First-principles data

- Tl3BSe3 (P21/m), Se on B's site, in the growth that favours it most: r2SCAN+rVV10 with HSE06 band edges formation energy with Fermi level at valence band top (charge +1) 0.68 eV, formation energy with Fermi level at valence band top (charge 0) 1.27 eV, formation energy with Fermi level at valence band top (charge -1) 1.53 eV